First-principles data

Cd2AsSe4F (space group P2_1/m, No. 11) by r2SCAN+rVV10 => density 4.98 g/cc, signed distance to the hull of all other phases (positive above) 97 meV per atom, cohesive energy 2.87 eV atom⁻¹